Simulation summary

HfN6Sc3Zr2 (C2/m, monoclinic) by r2SCAN → luminous transmittance T_lum for a 10 nm thin film 90 %, width of the hyperbolic frequency range 0.00 eV, mean ε2 over 800–2500 nm (interband only, no Drude term) 2.4
Ba2BiS3 (Immm, orthorhombic) by r2SCAN+rVV10 → luminous transmittance T_lum for a 10 nm thin film 50 %, width of the hyperbolic frequency range 1.22 eV, mean ε2 over 800–2500 nm (interband only, no Drude term) 0.11